DFT results

When K2NiF4-type calcium orthogermanate in I4/mmm is calculated with r²SCAN, the electrons per atom (filled shells, Ge 4s) is 0.5, the band centre from the valence band top (filled shells, Ge 4s) is -7.94 eV, the electrons per atom (filled shells, Ge 4p) is 0.9, the band centre from the valence band top (filled shells, Ge 4p) is -4.94 eV, the electrons per atom (filled shells, O 2p) is 5.2 and the band centre from the valence band top (filled shells, O 2p) is -2.15 eV.
When MgAm2VO6 in C2/m is calculated with r²SCAN+U, the electrons per atom (filled shells, O 2p) is 4.9 and the band centre from the valence band top (filled shells, O 2p) is -4.01 eV.
When CaLaIr2Ga in Imm2 is calculated with r²SCAN, the electrons per atom (filled shells, La 5d) is 2.3, the band centre from the Fermi level (filled shells, La 5d) is -2.64 eV, the electrons per atom (filled shells, La 4f) is 0.2, the band centre from the Fermi level (filled shells, La 4f) is -1.88 eV, the electrons per atom (filled shells, Ir 5d) is 8.2 and the band centre from the Fermi level (filled shells, Ir 5d) is -2.36 eV.
When Zr11Ni4Au9 in Cmmm is calculated with r²SCAN, the electrons per atom (filled shells, Zr 4d) is 3.1, the band centre from the Fermi level (filled shells, Zr 4d) is -2.38 eV, the electrons per atom (filled shells, Ni 3d) is 8.8, the band centre from the Fermi level (filled shells, Ni 3d) is -2.50 eV, the electrons per atom (filled shells, Au 5d) is 9.5 and the band centre from the Fermi level (filled shells, Au 5d) is -5.27 eV.
We ran r²SCAN on Ca3Si4 in Immm and found that its electrons per atom (filled shells, Si 3p) is 3.4 and its band centre from the Fermi level (filled shells, Si 3p) is -3.46 eV.
When Ba2SrTeO6 in R-3 is calculated with r²SCAN, the electrons per atom (filled shells, O 2p) is 5.2 and the band centre from the valence band top (filled shells, O 2p) is -1.62 eV.
We ran r²SCAN on Sc2Zn3In3 in P-6m2 and found that its electrons per atom (filled shells, Sc 3d) is 2.2, its band centre from the Fermi level (filled shells, Sc 3d) is -1.79 eV, its electrons per atom (filled shells, Zn 3d) is 10, its band centre from the Fermi level (filled shells, Zn 3d) is -7.56 eV, its electrons per atom (filled shells, In 5s) is 1.2 and its band centre from the Fermi level (filled shells, In 5s) is -6.06 eV.
When Zr2InAl2 in P4/mbm is calculated with r²SCAN, the electrons per atom (filled shells, Zr 4d) is 3.2, the band centre from the Fermi level (filled shells, Zr 4d) is -1.96 eV, the electrons per atom (filled shells, In 5s) is 0.9, the band centre from the Fermi level (filled shells, In 5s) is -6.85 eV, the electrons per atom (filled shells, In 5p) is 2.3 and the band centre from the Fermi level (filled shells, In 5p) is -3.31 eV.